First-principles data

crystal, symmetry, case, functional, defect luminescence FWHM at 300 K [eV]
MgBeSn2P4, No. 82, Ti replacing Sn, "the study of a defect (r2SCAN, along one configuration coordinate)", 0.18